Simulation summary

Q: What does PBE+D3(BJ) give for orthorhombic AlB₅Sb₆ (Amm2)?
A: The unit-cell volume is 550.7 Å³ and the number of atoms in the cell is 24.

Q: What does r2SCAN+SOC give for orthorhombic TaRh (Pnma)?
A: The unit-cell volume is 127.3 Å³, the number of atoms in the cell is 8 and the volume per atom is 15.91 Å³.

Task: estimate the PBE result for cubic uranium monobismuthide (Pm-3m).
Answer: unit-cell volume 56.32 Å³, number of formula units Z 1 and volume per atom 28.16 Å³

Q: What does PET-MAD-S 1.6 (machine-learned potential) give for TiIrCdAl (F-43m)?
A: The unit-cell volume is 252.6 Å³ and the number of atoms in the cell is 16.

Task: estimate the HSE06 result for tetragonal Y₃Co₂Pd (P4/mmm).
Answer: unit-cell volume 124.9 Å³, number of formula units Z 1 and volume per atom 20.82 Å³

Q: What does r2SCAN give for tetragonal Sc₂WNiOs₄B₂ (P4/mbm)?
A: The unit-cell volume is 263.6 Å³, the number of atoms in the cell is 20 and the volume per atom is 13.18 Å³.

Task: estimate the HSE06 result for TaNiAs (P63/mmc).
Answer: unit-cell volume 85.76 Å³, number of formula units Z 2 and volume per atom 14.29 Å³

Q: What does PBE give for NaSiH3 (R3m)?
A: The unit-cell volume (hexagonal axes, Z = 3) is 222.6 Å³.

Q: What does PBE give for rhombohedral Cs₂Zn₃ZrF₁₂ (R-3m)?
A: The unit-cell volume (hexagonal axes) is 962.6 Å³, the number of atoms in the cell is 54 and the volume per atom is 17.83 Å³.

Task: estimate the r2SCAN result for trigonal TlMoO₄ (P-3).
Answer: unit-cell volume (12 atoms) 222.0 Å³

Q: What does HSE06 give for monoclinic La₂AgZn (Pm)?
A: The unit-cell volume is 113.0 Å³ and the number of formula units Z is 1.

Q: What does r2SCAN give for cubic Co₁₃Ni₁₆ (I-43m)?
A: The unit-cell volume is 626.4 Å³ and the number of formula units Z is 2.

Task: estimate the SevenNet-l3i5 (machine-learned potential) result for orthorhombic uranic oxide (P2₁2₁2₁).
Answer: unit-cell volume (Z = 4) 221.6 Å³

Q: What does r2SCAN+D3(BJ) give for monoclinic In₂Sb₂S₃Te₃ (P2/m)?
A: The unit-cell volume is 274.1 Å³ and the number of formula units Z is 1.

Task: estimate the rVV10 result for 1T-titanium(IV) selenide.
Answer: unit-cell volume (3 atoms) 67.28 Å³

Task: estimate the r2SCAN+rVV10 result for rhombohedral LuAuO₂ (R-3m).
Answer: unit-cell volume (hexagonal axes, Z = 3) 185.0 Å³